r2SCAN+D4 run on SbBrCl3 (P1), neutral Br vacancy (site 1 of 2), 30-atom cell finished: net μ_spin per cell = 1 μB, max. atomic spin moment ms = 0.198 μB
PBEsol run on tetragonal PbTiO3 (P4mm), Er substituting for Ti, 1 in 8 (remark: doubtful) finished: net μ_spin per cell = 3.849 μB, max. atomic spin moment ms = 3.000 μB
r2SCAN+D3(BJ) run on wolframite-type GaTaO4 (P2/c), Pd substituting for Ta, 1 in 4 finished: net μ_spin per cell = 1 μB, max. atomic spin moment ms = 0.259 μB
PBEsol run on rhombohedral SrPdF6 (strontium palladium fluoride) (R-3), neutral Sr_i, 32 atoms per supercell finished: net μ_spin per cell = 2 μB, max. atomic spin moment ms = 1.142 μB
vdW-DF2 run on TiS3 (P21/m), La substituting for Ti, 1 in 8 finished: net μ_spin per cell = 0.992 μB, max. atomic spin moment ms = 0.089 μB
PBEsol run on CoCl3, neutral Cl-on-Co antisite in a sheet, 32-atom cell finished: net μ_spin per cell = 2 μB, max. atomic spin moment ms = 0.368 μB
LDA run on trigonal Ga6N4PAs (P3m1), neutral V_Ga (site 1 of 6), 36 atoms per supercell (remark: doubtful: the moment doesn't fit the electron count, so bands are partly filled on this k-mesh) finished: net μ_spin per cell = 1.746 μB, max. atomic spin moment ms = 0.464 μB
PBEsol run on pyrite-type palladium pernitride, Cr_Pd, substitution level 1/16 (remark: doubtful: the moment doesn't fit the electron count, so bands are partly filled on this k-mesh) finished: net μ_spin per cell = 2.819 μB, max. atomic spin moment ms = 2.486 μB
rVV10 run on TaOCl2Br (C2/m), neutral Ta vacancy, 30-atom cell finished: net μ_spin per cell = 0.983 μB, max. atomic spin moment ms = 0.128 μB
PBEsol run on rhombohedral AgVF6 (silver vanadium fluoride) (R-3), neutral Vac_Ag, 32 atoms per supercell finished: net μ_spin per cell = 1 μB, max. atomic spin moment ms = 0.241 μB
r2SCAN run on rock-salt yttrium nitride, Ru_Y, dopant: Ru, 25% finished: net μ_spin per cell = 1 μB, max. atomic spin moment ms = 0.633 μB
r2SCAN run on tetragonal BaGd2PdO5 (barium gadolinium palladium oxide) (P4/mbm), Ca_Ba, substitution level 1/4 finished: net μ_spin per cell = 56 μB, max. atomic spin moment ms = 6.905 μB
r2SCAN+rVV10 run on rhombohedral intermetallic Sr4HgSn2 (R-3m), Bi_Sn, substitution level 1/8 (remark: doubtful) finished: net μ_spin per cell = 1 μB
PBEsol run on orthorhombic intermetallic LiSrBi (Pnma), neutral V_Bi, 24 atoms per supercell (remark: doubtful: the moment doesn't fit the electron count, so bands are partly filled on this k-mesh) finished: net μ_spin per cell = 0.863 μB, max. atomic spin moment ms = 0.044 μB
PBEsol+D3(BJ) run on In2Ga3Al3N8 (R3m), Cd substituting for Al (site 1 of 3), 16.7% Cd (remark: doubtful: the moment doesn't fit the electron count, so bands are partly filled on this k-mesh) finished: net μ_spin per cell = 0.526 μB, max. atomic spin moment ms = 0.257 μB
rVV10 run on hexagonal mercury(II) oxide, Fe_Hg, substitution level 1/12 (remark: doubtful: the moment doesn't fit the electron count, so bands are partly filled on this k-mesh) finished: net μ_spin per cell = 4.764 μB, max. atomic spin moment ms = 3.553 μB
r2SCAN run on trirutile nickel tantalate, Si_Ni, substitution level 1/4 finished: net μ_spin per cell = 4 μB, max. atomic spin moment ms = 1.563 μB
r2SCAN run on rhombohedral CoOsF6 (cobalt osmium fluoride) (R-3), Cr_Co, substitution level 1/4 (remark: doubtful: two programs disagree under PBEsol) finished: net μ_spin per cell = 19 μB, max. atomic spin moment ms = 2.700 μB
r2SCAN run on trigonal BaCa2MgSi2O8 (P-3), Fe_Si, substitution level 1/6 finished: net μ_spin per cell = 4 μB, max. atomic spin moment ms = 3.013 μB
HISS run on rhombohedral Sr3Cr2O8 (strontium chromium oxide) (R-3m), neutral V_O (5-fold site), 26 atoms per supercell finished: net μ_spin per cell = 6 μB, max. atomic spin moment ms = 1.641 μB
LDA run on trigonal Bi2STeCl2 (P3m1), O_Cl (site 1 of 2), substitution level 1/8 (remark: doubtful: the moment doesn't fit the electron count, so bands are partly filled on this k-mesh) finished: net μ_spin per cell = 0.557 μB, max. atomic spin moment ms = 0.172 μB
PBEsol run on zinc-blende cadmium sulphide, Gd_Cd, substitution level 1/16 (remark: doubtful) finished: net μ_spin per cell = 6.954 μB, max. atomic spin moment ms = 6.786 μB
optB86b-vdW run on ilmenite-type lithium niobate (R-3), Co_Li, dopant: Co, 12.5% finished: net μ_spin per cell = 2.001 μB, max. atomic spin moment ms = 1.966 μB
EV93 run on monoclinic SrBi2O4 (strontium bismuth oxide) (C2/m), Rh_Bi (site 2 of 2), substitution level 1/8 finished: net μ_spin per cell = 2 μB, max. atomic spin moment ms = 1.237 μB
LDA run on Se2S (P21), As substituting for Se (site 2 of 2), 1 in 24 finished: net μ_spin per cell = 1 μB, max. atomic spin moment ms = 0.613 μB
LDA run on tetragonal ZnSiN2 (zinc silicon nitride) (I-42d), Li_Zn, substitution level 1/8 finished: net μ_spin per cell = 0.997 μB, max. atomic spin moment ms = 0.110 μB
r2SCAN+rVV10 run on ordered inverse spinel zinc orthotitanate, Sn_Zn (6-fold site), substitution level 1/8 finished: net μ_spin per cell = 2 μB, max. atomic spin moment ms = 0.608 μB
r2SCAN+D3(BJ) run on monoclinic Ba2GeAs2 (P21/c), Se_As (site 2 of 2), substitution level 1/16 finished: net μ_spin per cell = 1 μB, max. atomic spin moment ms = 0.111 μB
r2SCAN+D3(BJ)-ATM run on rhombohedral RbLaTl2I6 (rubidium lanthanum thallium iodide) (R3), neutral La_Tl (site 1 of 2), 30 atoms per supercell finished: net μ_spin per cell = 2 μB, max. atomic spin moment ms = 0.475 μB
MS-B86bl run on cubic CsVN2 (cesium vanadium nitride) (Fd-3m), Zr_V, substitution level 1/8 (remark: doubtful) finished: net μ_spin per cell = 0.182 μB, max. atomic spin moment ms = 0.013 μB
r2SCAN+rVV10 run on NbW2ReSe8 (Imm2), neutral Re-on-Se antisite (site 1 of 4), 24-atom cell finished: net μ_spin per cell = 3 μB, max. atomic spin moment ms = 2.181 μB
r2SCAN run on monoclinic MgZn2S2Se (Cm), neutral V_Zn (next to 2 S and 2 Se), 36 atoms per supercell finished: net μ_spin per cell = 2 μB, max. atomic spin moment ms = 0.353 μB